orthorhombic NaGdTiO4 [#57] by r2SCAN+U+rVV10 → net moment 0.00 μB/formula unit
Bi2In2Te2Se3 [R-3m] by r2SCAN+rVV10 → net moment 0.00 μB/formula unit
rhombohedral VP2S6 [#146] by r2SCAN+rVV10 (remark: another spin order may be lower) → net magnetic moment per formula unit 1.00 μB
tetragonal Nb4CoSi [#124] by r²SCAN → magnetic moment per formula unit 0.00 μB
CuCrTiTe4 [Ima2] by PBEsol (remark: another spin order may be lower) → magnetic moment 2.92 μB per formula unit
orthorhombic Be2MnO3 [#29] by r2SCAN+U+rVV10 (remark: the magnetic order is undecided) → total spin moment 0.00 μB/formula unit
orthorhombic Li2Ti2(PO4)3 [#60] by r2SCAN+U → magnetic moment 1.00 μB/formula unit
orthorhombic Sr3AcAl8 [#51] by r²SCAN (remark: the magnetic order is undecided) → net magnetic moment 0.78 μB/formula unit